With r2SCAN meta-GGA, we obtain for SiPO3N [#1] a B_0 of 40 GPa. With HSE06 hybrid DFT, we obtain for Nb at the Ti position (Nb_Ti) in rhombohedral BaTiO3 [#160] (remark: further charges may be stable) an emission FWHM at 300 K for hole capture in charge state 0 of 0.62 eV. Calculations on NiVO4 [#63] (double counting: following, bands: r2scan, kelvin: 600) with r2SCAN+DMFT at 600 K, paramagnetic yield a DMFT band gap in the paramagnetic phase of 0.0 eV, a largest long-lived local moment of the paramagnet along a single axis from dynamical mean-field theory of 0.90 Bohr magnetons and a highest DMFT-calculated instantaneous local moment along the quantization axis of 1.39 Bohr magnetons. With r2SCAN meta-GGA, we obtain for Ta2VRu [#225] (remark: metallic, and in good metals electrons carry most of the heat) a B/G of 2.32, a longitudinal wave velocity of 5.17 km s⁻¹, a transverse wave speed c_T of 2.71 km s⁻¹, an average elastic wave velocity v_m of 3.03 km s⁻¹, a T_Debye of 361 K and a κ_min of 0.94 W m⁻¹ K⁻¹. Calculations on Sn5Pb4Si3 [P3m1] with r2SCAN meta-GGA yield a unit-cell edge length a of 4.509 Å, a lattice constant c of 22.54 Å, a mass density of 6.305 g cm⁻³, a mean distance to the closest neighbouring atom of 2.718 Å, a shortest Pb–neighbor distance in the first coordination shell of 2.714 Å and a first-shell Pb bond distance (max.) of 3.005 Å. Calculations on USbAs [#129] with r2SCAN meta-GGA yield a U spin moment magnitude (with SOC) of 1.90 Bohr magnetons. Calculations on SrCu2O3 [I41/amd] with r2SCAN+U yield a computed minimum direct band gap of 1.67 eV. With r2SCAN+rVV10, we obtain for Mg3InBi [#63] a ΔE_f of -0.14 eV/atom. With r2SCAN meta-GGA, we obtain for the (101) surface of NiPd3Si4 [C2/m] (no spin) a surface energy σ of 1.16 J m-2. With r2SCAN meta-GGA, we obtain for ordered Cd0.2Zn0.8S0.6Te0.4 [#160] (P = 4 GPa) a lowest ω_opt(Γ) (< 0 if imaginary) of 24.11 1/cm. With r2SCAN+rVV10 with HSE06 band edges, we obtain for As on Te's site in pyrite-type MgTe2 [Pa-3] (in the growth that favours it most) an E_form (E_F at midgap) of 0.79 eV. With r2SCAN meta-GGA, we obtain for La6Ag5Au [#65] an orbital-resolved DOS at E_F for La 5d (eV⁻¹ per La atom) of 1.08, an orbital-resolved DOS at E_F for La 4f (eV⁻¹ per La atom) of 0.13, an orbital-resolved DOS at E_F for Ag 4d (eV⁻¹ per Ag atom) of 0.068 and an orbital-resolved DOS at E_F for Au 5d (eV⁻¹ per Au atom) of 0.088. With r2SCAN meta-GGA, we obtain for CaAl12O19 [#186] a Kurtz–Perry effective second-harmonic generation coefficient d_KP of 0.09 pm/V, a maximum second-order NLO coefficient d for co-polarized fundamental and SH waves of 0.10 pm/V and a Miller's delta of 0.010 pm/V. Experimentally, CrB2 (P6/mmm) has a Debye temperature of 726 K. With HSEsol, we obtain for AlB2-type CrB2 a T_Debye of 1075 K. With r2SCAN meta-GGA, we obtain for HfTi2Sn [P4/mmm] an energy width ΔE of the hyperbolic window of 0.00 eV and an average interband contribution to Im(ε) in the 800–2500 nm range of 33. Calculations on tetragonal zircon BiVO4 [I41/amd] with r2SCAN meta-GGA yield a mean on-site interatomic force constant (IFC) for Bi of 132 N/m, a mean on-site interatomic force constant (IFC) for V of 763 N/m and a mean on-site interatomic force constant (IFC) for O of 207 N/m.